Calculated properties

r2SCAN run on FePd4Mn4 (space group C2/m) (remark: not the ground state; doubtful: it relaxed to a cell whose proportions differ from the given one's by over 8%) finished: net moment per formula unit = 21.38 μB
r2SCAN run on orthorhombic Tl3SeF (space group #63) finished: net moment per formula unit = 0.00 μB
r2SCAN run on monoclinic Ba4Mn2Fe2O9 (space group #5) finished: net moment per formula unit = 0.00 μB
r2SCAN run on tetragonal Pr3Nd2Pt2Bi (space group #121) (remark: 4f moments left out) finished: net moment per formula unit = 0.00 μB
r2SCAN run on 3R-copper scandium oxide finished: net moment per formula unit = 0.00 μB
PBEsol run on NaSrTa2O6 (space group R-3) finished: net moment per formula unit = 0.00 μB
HSE06+D3 run on orthorhombic ZrSnTe4 (space group #36) finished: net moment per formula unit = 0.00 μB
r2SCAN run on La2NiSiO6 (space group P4/mmm) (remark: not the ground state) finished: net moment per formula unit = 1.97 μB